DFT results

At the r2SCAN+rVV10 level, monoclinic TeSe$_{2}$ (space group #5) shows a shear modulus of 13.4 GPa, a Young's modulus E of 33.4 GPa, a Poisson's ratio of 0.25, a density ρ of 5.48 g/cm³, a bulk modulus (K) of 17.3 GPa and a universal anisotropy index A^U of 5.9.

At the r2SCAN+rVV10 level, the ML WSSe (S side down)/Td-MoTe$_{2}$ interface shows an unrelaxed work of separation W$_{sep}$ of 0.271 J/m², an equilibrium interlayer distance d$_{eq}$ of 3.427 angstrom, a work function Φ of the contact of 4.643 eV and a ΔE$_{vac}$ on adding the sheet of -0.596 eV.

According to r2SCAN+U, tetragonal Sr$_{3}$TiRuO$_{7}$ (space group #107) has a volume per atom of 13.0 Å³ per atom.

At the r²SCAN level, hexagonal CaPdIn (space group #189) shows a real part of the dielectric constant at a wavelength of 633 nm of -12 and an imaginary dielectric function ε$_{2}$(633 nm) of 11.

According to r²SCAN, monoclinic Ba$_{8}$PdAgAu$_{2}$ (space group #10) has an elastic stiffness C46 of 0.0 GPa.

At the r²SCAN level, orthorhombic Ba$_{3}$Zn$_{2}$Al$_{2}$ (space group #57) shows a Zn–Al nearest-neighbor distance of 2.73 angstrom, a Ba–Al nearest-neighbor distance of 3.32 angstrom and a Ba–Zn nearest-neighbor distance of 3.40 angstrom.

At the r2SCAN+rVV10 level, orthorhombic Ta$_{3}$S$_{2}$(010)/hexagonal AlN(11-20) (remark: this method failed a lab check: work of separation) shows a work of separation of 0.36 J/m².

At the r2SCAN+rVV10 level, silicon yttrium aluminum oxynitride glass (Si$_{0.49}$Y$_{0.3}$Al$_{0.21}$O$_{1.313}$N$_{0.288}$) (remark: a learned potential made the glass) shows a high-frequency dielectric constant of 3.16 and an ε(0) of 10.4.

At the r2SCAN+rVV10 level, the (111) surface of RuIn3 (space group P42/mnm) shows a surface electron affinity χ from a semilocal functional of 4.04 eV and a surface semilocal IP of 4.30 eV.

According to DD-RSH-CAM, Cl on the O site (ClO) in orthorhombic Sr$_{2}$GeO$_{4}$ (space group #33) (site 4a at 0.14 0.33 0.61) has a transition level ε(1+/1−) measured from the VBM of 5.68 eV and a transition level ε(1+/1−) measured down from the CBM of 1.71 eV.

According to r2SCAN+rVV10, tetragonal AgAlGeSe$_{4}$ (space group #82) has a hole effective mass in the ab plane of 1.2 m₀ and a hole effective mass along [001] of 2.2 m₀.

According to r²SCAN, BaPd2Zn9 (space group I41/amd) has a formation enthalpy of -0.35 eV/atom.

According to r2SCAN with HSE06 band edges, N on O's site in BaAlNbO5 (space group C2/c) (site 4e at 0 0.06 0.25) has a ZPL energy for electron capture by the 0 charge state of 2.85 eV.

At the r2SCAN+rVV10 level, Fddd BaAu2P4(001) on F-43m InSb(110) shows a smallest cross-interface atomic separation of 2.54 angstrom.

According to r2SCAN+rVV10 with dielectric-dependent hybrid r2SCAN band edges, cubic Si(110) on a zinc-blende BeTe(110) substrate (remark: this method missed its lab check) has a conduction band offset (film relative to the substrate) of -1.19 eV.

According to r²SCAN, tetragonal Cs$_{2}$TlRuOF$_{5}$ (space group #107) has a volume per atom of 19.8 Å³ per atom.

At the r2SCAN+rVV10 level, triclinic C$_{10}$H$_{18}$CuN$_{6}$S$_{2}$ (space group #2) shows a volume per atom of 9.1 Å³ per atom.

According to r²SCAN, monoclinic MgPd$_{8}$Pt$_{2}$ (space group #12) has a ρλ along the worst axis of 11.5 ×10⁻¹⁶ Ω m² and a transport spin polarization of 12 %.

At the r2SCAN+rVV10 level, monoclinic NbAs$_{2}$(20-1)/cubic TaN(100) shows a work of separation of 2.01 J/m², a smallest cross-interface atomic separation of 2.56 angstrom and a contact potential difference Φ(film) − Φ(substrate) of 1.91 eV.

According to r2SCAN+rVV10, Se$_{0.55}$Ge$_{0.28}$Sb$_{0.17}$ glass (remark: a learned potential made the glass) has a high-frequency dielectric constant of 10.5 and an ε(0) of 22.5.

At the PBEsol+DMFT level, orthorhombic Ru$_{3}$RhAl$_{4}$ (space group #65) shows a largest long-lived d-shell local moment in the paramagnetic state of 0.121 μ_B, a largest unscreened (instantaneous) d-shell local moment of 1.384 μ_B and a m*/m$_{band}$ of 1.169.

At the HSE06 level, monoclinic LiHSe (space group #9) (-0.8% uniaxial strain along [001]) shows a lowest optical phonon frequency at Γ (imaginary shown as negative) of 80.21 1/cm.

At the r2SCAN+U+rVV10 level, rhombohedral MnSbF$_{2}$ (space group #166) shows a site-resolved magnetic moment (Mn) of 4.25 μ_B and a site-resolved magnetic moment (F) of 0.09 μ_B.

At the r²SCAN level, rhombohedral Nd$_{3}$ScO$_{6}$ (space group #148) shows a formation enthalpy of -3.68 eV/atom.

At the HSE06 level, Al substituting for Hg in AgHg2TlS4 (space group I-42m) (1 in 8) shows a theoretical largest gap near E$_{F}$ of 0.487 eV and a theoretical ε(lowest unoccupied) − ε(highest occupied) of 0.000 eV.

According to r2SCAN shifted to the HSE06 gap, orthorhombic MgInGaO$_{4}$ (space group #74) has a refractive index along the a axis at 589 nm of 1.88, a refractive index n along [010] at λ = 589 nm of 1.90 and a RI at 589 nm (along c) of 1.90.

According to r²SCAN, monoclinic Ca$_{3}$Pt$_{2}$Sn$_{4}$ (space group #12) has a reflectance (λ = 450 nm) of 50 %, a reflectance (λ = 550 nm) of 43 %, a reflectance (λ = 633 nm) of 48 % and a reflectance (λ = 650 nm) of 49 %.

According to r²SCAN, La$_{0.78}$Ti$_{0.22}$O$_{x}$ glass (remark: a learned potential made the glass) has an ε$_{s}$ of 24.057.

According to r2SCAN+rVV10, MnTiSe3 (space group P21/m) has an in-plane electron mass of 1.1 m₀, an electron effective mass m$_{n}$* (density of states) of 2.0 m₀, a conduction band effective density of states N$_{c}$ at 300 K of 6.8e+19 per cm³, a splitting between the lowest CB and the next like-spin CB of 0.03 eV, a hole effective mass of 1.5 m₀ and an in-plane hole mass of 1.6 m₀.

At the HSE06 level, Ba3PbTa2O9 (space group P-3m1) shows a theoretical bandgap of 3.78 eV.

At the r²SCAN level, tetragonal Fe$_{5}$RhIr$_{2}$ (space group #139) shows an unscreened free-carrier plasma energy ħω_p of 4.75 eV, a minimum unscreened plasma energy over polarizations of 4.66 eV, a first (lowest) plasmon energy of 20.05 eV, a solar absorptivity of the opaque material of 40 %, a visible light transmission (VLT) through a 10 nm film of 19 % and a width of the photon-energy range with hyperbolic dispersion of 0.00 eV.

At the r²SCAN level, PdZn15 (space group P-6m2) shows an interband imaginary permittivity ε″ at 0.5 eV of 110, an interband imaginary permittivity ε″ at 0.75 eV of 38, an interband imaginary permittivity ε″ at 1 eV of 20, an interband imaginary permittivity ε″ at 1.25 eV of 23, an interband imaginary permittivity ε″ at 1.5 eV of 43 and an interband imaginary permittivity ε″ at 2 eV of 44.